Formula; Symmetry; Theory; ε_1 at 633 nm; Imaginary part of the dielectric function at 633 nm
tetragonal Mg5AgAu4; P4/mmm; DFT-r2SCAN; -29; 15
SrAu5; P6/mmm; DFT-r2SCAN; -3.3; 11
tetragonal Mg2Pd9Sn; P4/mmm; DFT-r2SCAN; -8.0; 23
orthorhombic Mg5ZrAu6; Immm; DFT-r2SCAN; -18; 18
monoclinic Ti4C3; C2/m; DFT-r2SCAN; 5.3; 15
monoclinic Sc4SbTeSe2; P2/m; DFT-r2SCAN; 1.6; 7.5
tetragonal MgGa2Ge; P4/mmm; DFT-r2SCAN; -36; 22
tetragonal MgHf2ZrN; P4/mmm; DFT-r2SCAN; 2.0; 19
tetragonal CaMnCoP2; I-4m2; DFT-r2SCAN; 2.3; 15
hexagonal Sc4InSiC2; P-6m2; DFT-r2SCAN; -3.3; 14
La2PdSb2; P63mc; r²SCAN+rVV10; 6.6; 12
tetragonal Y2MgBi; P4/mmm; r²SCAN+rVV10; 6.6; 21